DFT results

- ordered Mg₀.₆₂₅Zn₀.₃₇₅ (space group P6₃/mcm), substitutional Al impurity at the Zn site, 1 in 12: SevenNet-l3i5 (machine-learned potential) substitution energy 0.23 eV
- BaFeI4 (space group I4122): r²SCAN+U+rVV10 energy above hull 82 meV/atom, density 4.19 g/cm³, formation energy with spin-orbit coupling -1.164 eV/atom
- Hf₃Sc₃MnN₈ (space group R3̄m): r²SCAN resistivity times mean free path along worst axis 29.6 ×10⁻¹⁶ Ω m²
- CaSr₅O₆ (space group C2/m), at 600 K: r²SCAN frequency below which heat is carried (50%) 53 cm-1, frequency below which heat is carried (90%) 141 cm-1
- Pt₇CaSr₂Si₂ (space group R3̄m): r²SCAN permittivity at 633 nm (ε1) -8.0, permittivity at 633 nm (ε2) 11
- TaAlBaO₅ (space group C2/c): r²SCAN electrons per atom (filled shells, Ba 5p) 5.9, band centre from the valence band top (filled shells, Ba 5p) -9.83 eV, electrons per atom (filled shells, Al 3p) 0.7, band centre from the valence band top (filled shells, Al 3p) -3.06 eV, electrons per atom (filled shells, Ta 5d) 2.3, band centre from the valence band top (filled shells, Ta 5d) -3.48 eV
- AgRhMg₃ (space group Cmcm), neutral Mg vacancy (next to 2 Ag, 9 Mg and 3 Rh), 30-atom cell, from the pure elements: r²SCAN formation energy 1.78 eV
- TiZrPb₂O₆ (space group Pmm2), -1.5% biaxial strain in the (001) plane: GGA-PBEsol static dielectric constant 98.2 [experiment: unstrained PbZr0.5Ti0.5O3 (alloy): static permittivity 1800]
- CsLi2TlBr6 (space group P1): r²SCAN+rVV10 mean Bader charge (Cs) 0.87 e, mean Bader charge (Li) 0.90 e, mean Bader charge (Tl) 1.16 e, mean Bader charge (Br) -0.64 e
- CaSn4Te5 (space group I4/mmm): r²SCAN with spin–orbit coupling (remark: The undoped crystal's own electrons and holes change the coefficient by 10 μV/K or more up to 10¹⁹ per cm³ at 600 K and up to 10¹⁹ at 900 K, and the second set's often at heavier doping and lower temperature too. Those values hang on the gap, and on giving electrons and holes the same relaxation time. r2SCAN usually makes a gap too narrow. HSE06 gives these bands a gap of 0.32 eV) undoped Seebeck coefficient (300 K) 109 μV/K, undoped Seebeck coefficient (600 K) 99 μV/K, undoped Seebeck coefficient (900 K) 84 μV/K
- SnBaS₃ (space group Pnma), Ba vacancy, in the growth that favours it most: r²SCAN+rVV10 with HSE06 band edges (remark: further charges may be stable) formation energy with Fermi level at valence band top (charge +4) -0.56 eV, formation energy with Fermi level at valence band top (charge +2) 0.10 eV, formation energy with Fermi level at valence band top (charge +1) 1.55 eV, formation energy with Fermi level at valence band top (charge 0) 1.45 eV, formation energy with Fermi level at valence band top (charge -2) 3.40 eV
- Pt₂YGe₂ (space group C2/m): r²SCAN formation energy -0.91 eV/atom
- Co₂B (space group I4/mcm): MS-B86bl calculated band gap 0.00 eV [experiment: band gap 0 eV (a metal, no gap)]
- In₃Ca₉N₂ (space group P3̄m1): r²SCAN electrons per atom (filled shells, In 5s) 1.6, band centre from the valence band top (filled shells, In 5s) -5.07 eV, electrons per atom (filled shells, In 5p) 3.4, band centre from the valence band top (filled shells, In 5p) -0.89 eV, electrons per atom (filled shells, N 2p) 4.9, band centre from the valence band top (filled shells, N 2p) -2.24 eV
- Al₃GaIn₂Sb₆ (space group P4̄m2): r²SCAN lowest optical phonon at the zone centre (negative if imaginary) 37.16 cm⁻¹, mean lattice thermal conductivity at 300 K 16.25 W/(m K), lattice thermal conductivity across the c axis at 300 K 18.62 W/(m K), lattice thermal conductivity along the c axis at 300 K 11.51 W/(m K), mean lattice thermal conductivity at 300 K with a single isotope of each element 16.41 W/(m K)
- Ca3Ce2ZrN6 (space group C2/m): r²SCAN mean phonon frequency (Ca) 218 cm-1, mean phonon frequency (Ce) 159 cm-1, mean phonon frequency (Zr) 184 cm-1, mean phonon frequency (N) 374 cm-1
- amorphous BeHfO3 on InGaAs2: r²SCAN with hybrid band edges (remark: a learned potential made the glass; this method failed its lab check) electron barrier 3.281 eV, hole barrier 2.743 eV
- TaGaZn₂N₄ (space group Pmn2₁): r²SCAN electronic permittivity by r2SCAN 5.99
- (001) Nb₂O₅ surface (space group C2/m): r²SCAN surface ionization energy 8.52 eV [experiment: Nb2O5 (phase not stated): surface ionisation energy 7.79 eV]
- tetragonal VEuO₄ (space group I4₁/amd): vdW-DF-cx formation energy -2.84 eV/atom
- TiYNa₂S₄ (space group P2/m): r²SCAN shifted to the HSE06 gap refractive index at long wavelengths 2.35, electronic permittivity 5.50, refractive index at 589 nm 2.89, birefringence at long wavelengths 0.300, birefringence at 589 nm 1.055, onset of direct absorption at 1 per μm 2.01 eV
- Au₂Cu₃Pd₄ (space group C2/m): r²SCAN calculated band gap 0.00 eV
- K2F (space group P-3m1): r²SCAN magnetic moment 0.00 μB/atom
- (0001) W₂Ta₂O₁₁ surface (space group R3̄m), O termination above W, from the bulk band edges: HSE surface ionization energy 10.09 eV